Computed values

When CsHg2AlSe4 (space group I222) is calculated with r²SCAN+rVV10 shifted to the HSE06 gap, the calculated onset above band gap is 0.51 eV, the onset of direct absorption at 10 per μm is 3.43 eV, the direct absorption at 589 nm is 0.00 per μm and the efficiency of an ideal solar cell 0.5 μm thick by direct absorption is 8.0 %.
When TaLa6O12 (space group R-3, no. 148) is calculated with r²SCAN, the field gradient Vzz (La) is -12.0 ×10²¹ V/m², the field gradient's asymmetry (La) is 0.86, the quadrupole coupling size (La) is 59.7 MHz, the highest NQR line (La) is 11.8 MHz, the field gradient Vzz (Ta) is 21.7 ×10²¹ V/m² and the field gradient's asymmetry (Ta) is 0.00.
We ran HSE06 + SOC on holes in Ti2La2O5S2 (space group I4/mmm, no. 139) and found that its Seebeck coefficient at 900 K (doping 1e+18 per cm³) is 663 μV/K, its Seebeck coefficient at 900 K (doping 1e+19 per cm³) is 466 μV/K, its Seebeck coefficient at 900 K (doping 1e+20 per cm³) is 277 μV/K and its Seebeck coefficient at 900 K (doping 1e+21 per cm³) is 145 μV/K.
When electrons in InAg2BS4 (space group I-4, no. 82) is calculated with HSE06 + SOC, the Seebeck coefficient at 900 K (doping 1e+18 per cm³) is -445 μV/K, the Seebeck coefficient at 900 K (doping 1e+19 per cm³) is -252 μV/K and the Seebeck coefficient at 900 K (doping 1e+20 per cm³) is -96 μV/K.
We ran r²SCAN on Ti2ZnGa3 (space group Cmmm) and found that its resistivity rise at 300 K is 0.38 % per K, its resistivity at 77 K is 1.7 μΩ cm, its resistivity of 8nm wire along best of three axes at 300 K is 22 μΩ cm, its current weighted mean free path at 300 K is 9.4 nm, its Drude lifetime at 300 K is 16 fs and its electronic thermal conductivity by Wiedemann Franz at 300 K is 49 W/(m K).
We ran r²SCAN on InNbZr2 (space group P4/mmm, no. 123) and found that its elastic constant (C11) is 156 GPa, its elastic constant (C12) is 99.5 GPa, its elastic constant (C13) is 86.6 GPa, its elastic constant (C33) is 135 GPa, its elastic constant (C44) is 58.2 GPa and its elastic constant (C66) is 59.6 GPa.
We ran r²SCAN on TaLaSr2N4 (space group Pmn21, no. 31) (remark: signs depend on the cell's orientation) and found that its electrons' part of the Pockels coefficient (r33) is 2.61 pm/V, its electrons' part of the Pockels coefficient (r23) is -1.26 pm/V, its electrons' part of the Pockels coefficient (r13) is -0.81 pm/V, its electrons' part of the Pockels coefficient (r42) is -1.15 pm/V and its electrons' part of the Pockels coefficient (r51) is -0.83 pm/V.
We ran r²SCAN on BaRuPF (space group P4/nmm) (+1% uniaxial strain along [100]) and found that its density of states within about 0.2 eV of the Fermi level is 0.262 states/eV per atom, its energy relative to the unstrained cell is 0.736 meV/atom and its uniaxial stress, positive in tension is 1.189 GPa.